DFT results

Task: estimate the r²SCAN result for CaO₅Sr₄ (I4/m).
Answer: volume 16.6 Å³ per atom